DFT results

crystal; symmetry; theory; remark; result
Zn3GeTe2F6; No. 5; r2SCAN; -; "electron Frohlich coupling 1.28; electron polaron binding 39 meV; electron polaron mass 0.27 m_e; hole Frohlich coupling 2.34; hole polaron binding 74 meV"
TmRh2Ge2; No. 139; r2SCAN; -; "electrons per atom (filled shells, Tm 5d) 2.0; band centre from the Fermi level (filled shells, Tm 5d) -3.06 eV; electrons per atom (filled shells, Rh 4d) 8.4; band centre from the Fermi level (filled shells, Rh 4d) -3.22 eV; electrons per atom (filled shells, Ge 4s) 1.3; band centre from the Fermi level (filled shells, Ge 4s) -9.84 eV"
Sc6Pd5Au; No. 65; r2SCAN; -; "elastic constant (C44) 42.9 GPa; elastic constant (C55) 43.2 GPa; elastic constant (C66) 32.8 GPa"
HfS; P63/mmc; r2SCAN; -; "field gradient Vzz (S) 4.26 ×10²¹ V/m²; field gradient's asymmetry (S) 0.00; quadrupole coupling size (S) 7.15 MHz; highest NQR line (S) 3.57 MHz"
Ba2ScNpO6; C2/m; r2SCAN; -; magnetisation 0.15 T
strontium orthogermanate; No. 70; r2SCAN; -; volume 16.0 Å³ per atom
β-silver orthovanadate; -; r²SCAN + SOC; The undoped crystal's own electrons and holes change the coefficient by 10 μV/K or more up to 10¹⁸ per cm³ at 600 K and up to 10¹⁹ at 900 K, and the second set's often at heavier doping and lower temperature too. Those values, of which some even have their sign reversed, hang on the gap, and on giving electrons and holes the same relaxation time. r2SCAN usually makes a gap too narrow. HSE06 gives these bands a gap of 1.98 eV; "undoped Seebeck coefficient (a, 600 K) -342 μV/K; undoped Seebeck coefficient (a, 900 K) -289 μV/K; undoped Seebeck coefficient (c, 600 K) -566 μV/K; undoped Seebeck coefficient (c, 900 K) -439 μV/K"
Hf3Ru3GeSi2; No. 189; r2SCAN; -; "wavelength (dip in reflectance) 700 nm; reflectance (dip in reflectance) 47 %"